Simulation summary

| Crystal | Space group | Method | Result |
|---|---|---|---|
| CsO₈ScW₂ | P-3m1 | MACE-MPA-0 (machine-learned potential) | unit-cell volume 261.8 Å³; number of atoms in the cell 12; volume per atom 21.81 Å³ |
| CoGeOS | P4/nmm | r²SCAN+rVV10 | volume of the unit cell (Z = 2) 134.5 Å³ |
| Ag₂KPS₄ | I-42m | CAM-B3LYP+SOC | unit cell volume 380.8 Å³; number of atoms in the cell 16; volume per atom 23.80 Å³ |
| S₃Sn₂Te₃Zr | P3m1 | r²SCAN+rVV10 | cell volume V 247.1 Å³; number of formula units Z 1 |
| AsCrGeO₆ | P4₂nm | r²SCAN+U | unit-cell volume (18 atoms) 169.7 Å³ |
| Ba₃Mg₂Zn₃ | Cmcm | r2SCAN | conventional cell volume 1054 Å³; number of atoms in the cell 32 |
| Hg₂Pb₂SSe₃ | Cm | PBEsol | unit cell volume (16 atoms) 408.1 Å³; volume per atom 25.51 Å³ |
| Al₂Ir₂NiPt | P4mm | HSE06 | cell volume V (6 atoms) 79.11 Å³ |